Crystal; Space group; Theory; Mean Bader charge (Ba) [e]; Mean Bader charge (Zr) [e]; Mean Bader charge (Se) [e]; Mean Bader charge (S) [e]
BaZrSeS2; P4/mmm, No. 123; r2SCAN+rVV10; 1.57; 2.16; -1.22; -1.26